DFT results

Q: What does r2SCAN+rVV10 give for FrPdTe (space group C2/m)?
A: The energy above the convex hull is 11 meV per atom, the Fermi-level density of states is 0.30 per eV per atom, the unrenormalised electronic heat capacity coefficient is 2.13 mJ/(mol K²), the mass per unit volume is 6.93 g/cm^3 and the formation energy E_f calculated with spin–orbit coupling (SOC) is -0.765 eV/atom.

Q: What does r2SCAN give for CaIrB (space group Cmce)?
A: The energy above the convex hull is 16 meV per atom, the atomisation energy per atom is 5.77 eV/atom, the Fermi-level density of states is 0.29 per eV per atom, the unrenormalised electronic heat capacity coefficient is 2.04 mJ/(mol K²), the mass per unit volume is 7.49 g/cm^3 and the formation energy E_f calculated with spin–orbit coupling (SOC) is -0.625 eV/atom.

Q: What does r2SCAN+rVV10 give for Sr2NiRhGe2 (space group Ibam)?
A: The energy above the convex hull is 48 meV per atom, the atomisation energy per atom is 4.40 eV/atom, the Fermi-level density of states is 0.47 per eV per atom, the unrenormalised electronic heat capacity coefficient is 6.60 mJ/(mol K²) and the mass per unit volume is 5.53 g/cm^3.

Task: estimate the r2SCAN result for Ba2Pd6AgSi (space group C2/m).
Answer: energy above the convex hull 53 meV per atom, atomisation energy per atom 4.17 eV/atom, Fermi-level density of states 0.34 per eV per atom, unrenormalised electronic heat capacity coefficient 8.1 mJ/(mol K²) and mass per unit volume 7.97 g/cm^3

Task: estimate the PBEsol+DMFT result for LaPd2Si (space group R-3m) (fixed LaPd2Ga cell).
Answer: linear specific heat coefficient γ 6.284 mJ/(mol K²)

Q: What does r2SCAN give for KCr3Se3 (space group P63/m)?
A: The S_vib(50 K) is 29.4 J/(mol K), the S_vib(100 K) is 88.9 J/(mol K), the S_vib(200 K) is 184.1 J/(mol K), the S_vib(298 K) is 248.5 J/(mol K), the S_vib(600 K) is 366.8 J/(mol K) and the S_vib(1000 K) is 455.0 J/(mol K).

Q: What does r2SCAN give for La12Fe5C15 (space group P-62m)?
A: The energy above the convex hull is 6 meV per atom, the atomisation energy per atom is 6.03 eV/atom, the Fermi-level density of states is 0.21 per eV per atom, the unrenormalised electronic heat capacity coefficient is 15.7 mJ/(mol K²) and the mass per unit volume is 6.28 g/cm^3.

Q: What does r2SCAN give for Ca2Ag4Zn3In (space group P-4m2)?
A: The energy above the convex hull is 68 meV per atom, the atomisation energy per atom is 2.46 eV/atom, the Fermi-level density of states is 0.43 per eV per atom, the unrenormalised electronic heat capacity coefficient is 10.1 mJ/(mol K²) and the mass per unit volume is 6.50 g/cm^3.

Q: What does PBEsol give for CuPb2P3 (space group Imm2)?
A: The minimum optical phonon frequency ω_min at the Γ point (imaginary modes negative) is 47.72 cm⁻¹, the orientation-averaged linear thermal expansion coefficient α_L(300 K) is 5.926 10⁻⁶/K, the Grüneisen γ(300 K) is 0.710, the constant-pressure heat capacity at 300 K is 139.38 J/(mol K) and the standard entropy at 298.15 K is 216.24 J/(mol K).

Q: What does PBEsol+DMFT give for ZrCo2Sb2 (space group P-3m1)?
A: The linear specific heat coefficient γ is 12.320 mJ/(mol K²).

Q: What does r2SCAN give for PdSbO4 (space group Cmmm)?
A: The energy above the convex hull is 34 meV per atom, the atomisation energy per atom is 4.02 eV/atom, the Fermi-level density of states is 0.19 per eV per atom, the unrenormalised electronic heat capacity coefficient is 2.64 mJ/(mol K²), the mass per unit volume is 6.98 g/cm^3 and the formation energy E_f calculated with spin–orbit coupling (SOC) is -1.014 eV/atom.

Q: What does r2SCAN give for melt-quenched amorphous B30Co38Ni32 (remark: a learned potential made the glass)?
A: The vibrational entropy at 300 K is 2.80 k_B per atom and the ZPE is 54.4 meV per atom.

Task: estimate the r2SCAN result for InZr4S8 (space group F-43m).
Answer: energy above the convex hull 45 meV per atom, atomisation energy per atom 5.37 eV/atom, Fermi-level density of states 0.29 per eV per atom, unrenormalised electronic heat capacity coefficient 8.8 mJ/(mol K²) and mass per unit volume 4.06 g/cm^3

Q: What does PET-MAD, anharmonic (SCPH), at 300 K, on a structure that the potential relaxed and DFT didn't give for Ti3Sn2O10 (space group Cmm2) (temperature: 300)?
A: The equilibrium volume at 300 K (SCPH, MLIP) is 11.20 Å³ per atom and the lattice vibrational entropy at T = 300 K (SCPH, ML force field) is 255 J/(mol K).

Q: What does r2SCAN give for Sr2FeH6 (space group Fm-3m)?
A: The heat capacity C_v at 50 K is 23.4 J/(mol K), the heat capacity C_v at 100 K is 52.2 J/(mol K), the heat capacity C_v at 200 K is 78.3 J/(mol K), the heat capacity C_v at 298 K is 104.4 J/(mol K), the heat capacity C_v at 600 K is 162.9 J/(mol K) and the heat capacity C_v at 1000 K is 196.2 J/(mol K).

Q: What does PBEsol+DMFT give for Cr3Si-type V3Ni?
A: The linear specific heat coefficient γ is 18.840 mJ/(mol K²).

Q: What does PBEsol+DMFT give for La2Ni2Ga (100) (space group P4/mbm) (film thickness 3.6 Å)?
A: The linear specific heat coefficient γ is 9.825 mJ/(mol K²).

Task: estimate the r2SCAN result for FeCo7Rh2 (space group P-1).
Answer: energy above the convex hull 60 meV per atom, atomisation energy per atom 4.86 eV/atom, Fermi-level density of states 0.72 per eV per atom, unrenormalised electronic heat capacity coefficient 17.0 mJ/(mol K²) and mass per unit volume 9.52 g/cm^3

Experimentally, EuTe (Fm-3m) has a heat capacity of 52.17 J/(mol K).
Q: What does r2SCAN+rVV10 give for rock-salt EuTe (space group Fm-3m)?
A: The heat capacity C_v at 50 K is 29.2 J/(mol K), the heat capacity C_v at 100 K is 43.0 J/(mol K), the heat capacity C_v at 200 K is 48.0 J/(mol K), the heat capacity C_v at 298 K is 49.0 J/(mol K), the heat capacity C_v at 600 K is 49.6 J/(mol K) and the heat capacity C_v at 1000 K is 49.8 J/(mol K).

Q: What does r2SCAN+rVV10 give for Hg2CrF2 (space group P4/mbm)?
A: The energy above the convex hull is 177 meV per atom, the atomisation energy per atom is 2.89 eV/atom, the Fermi-level density of states is 0.11 per eV per atom, the unrenormalised electronic heat capacity coefficient is 1.30 mJ/(mol K²), the mass per unit volume is 8.96 g/cm^3 and the formation energy E_f calculated with spin–orbit coupling (SOC) is -1.502 eV/atom.

Q: What does PBEsol+DMFT give for LaRhNiSnAs (100) (space group P4/nmm) (film thickness 6.4 Å)?
A: The linear specific heat coefficient γ is 14.480 mJ/(mol K²).

Task: estimate the r2SCAN result for MgZrPt2 (space group Fm-3m).
Answer: energy above the convex hull 26 meV per atom, atomisation energy per atom 5.72 eV/atom, Fermi-level density of states 0.50 per eV per atom, unrenormalised electronic heat capacity coefficient 4.68 mJ/(mol K²), mass per unit volume 12.13 g/cm^3 and formation energy E_f calculated with spin–orbit coupling (SOC) -1.006 eV/atom

Task: estimate the r2SCAN result for Ir4PtIn5 (space group P4/mmm).
Answer: energy above the convex hull 88 meV per atom, atomisation energy per atom 4.84 eV/atom, Fermi-level density of states 0.29 per eV per atom, unrenormalised electronic heat capacity coefficient 6.8 mJ/(mol K²), mass per unit volume 15.09 g/cm^3 and formation energy E_f calculated with spin–orbit coupling (SOC) -0.192 eV/atom

Task: estimate the r2SCAN result for ScZrCoGe2 (space group C2/m).
Answer: energy above the convex hull 5 meV per atom, atomisation energy per atom 5.20 eV/atom, Fermi-level density of states 0.40 per eV per atom, unrenormalised electronic heat capacity coefficient 4.70 mJ/(mol K²) and mass per unit volume 6.71 g/cm^3

Q: What does PET-OMAD-S (machine-learned potential) give for SrAl4 (space group I4/mmm)?
A: The minimum optical phonon frequency ω_min at the Γ point (imaginary modes negative) is 65.33 cm⁻¹, the orientation-averaged linear thermal expansion coefficient α_L(300 K) is 19.73 10⁻⁶/K, the Grüneisen γ(300 K) is 1.728, the constant-pressure heat capacity at 300 K is 117.95 J/(mol K) and the standard entropy at 298.15 K is 157.15 J/(mol K).

Q: What does PBEsol+DMFT give for YCoNi3Sn6 (space group Cm) (under biaxial strain of -3% in the (001) plane, other dimensions fixed)?
A: The linear specific heat coefficient γ is 17.93 mJ/(mol K²).

Task: estimate the PBEsol+DMFT result for Y2NiGa (space group P4/mmm).
Answer: linear specific heat coefficient γ 6.624 mJ/(mol K²)

Q: What does r2SCAN+U give for Mg14ZnFeO16 (space group Pmmm)?
A: The heat capacity C_v at 50 K is 22 J/(mol K), the heat capacity C_v at 100 K is 150 J/(mol K), the heat capacity C_v at 200 K is 445 J/(mol K), the heat capacity C_v at 298 K is 598 J/(mol K), the heat capacity C_v at 600 K is 739 J/(mol K) and the heat capacity C_v at 1000 K is 778 J/(mol K).

Task: estimate the r2SCAN+rVV10 result for BaPd3Bi (space group Imma).
Answer: energy above the convex hull 61 meV per atom, atomisation energy per atom 4.13 eV/atom, Fermi-level density of states 0.50 per eV per atom, unrenormalised electronic heat capacity coefficient 5.85 mJ/(mol K²), mass per unit volume 9.02 g/cm^3 and formation energy E_f calculated with spin–orbit coupling (SOC) -0.486 eV/atom

Task: estimate the r2SCAN+rVV10 result for Y3Sc2Sb3 (space group P6_3/mcm).
Answer: energy above the convex hull 33 meV per atom, atomisation energy per atom 4.82 eV/atom, Fermi-level density of states 0.58 per eV per atom, unrenormalised electronic heat capacity coefficient 10.88 mJ/(mol K²), mass per unit volume 5.92 g/cm^3 and formation energy E_f calculated with spin–orbit coupling (SOC) -1.090 eV/atom

Task: estimate the r2SCAN+U result for serrabrancaite (MnPO4·H2O).
Answer: S_vib(100 K) 25.2 J/(mol K), S_vib(200 K) 73.8 J/(mol K), S_vib(298 K) 118.8 J/(mol K), S_vib(600 K) 225.0 J/(mol K) and S_vib(1000 K) 320.4 J/(mol K)

Q: What does r2SCAN give for Ca2PdZn (space group P2_1/m)?
A: The energy above the convex hull is 1 meV per atom, the atomisation energy per atom is 2.95 eV/atom, the Fermi-level density of states is 0.57 per eV per atom, the unrenormalised electronic heat capacity coefficient is 5.40 mJ/(mol K²) and the mass per unit volume is 4.20 g/cm^3.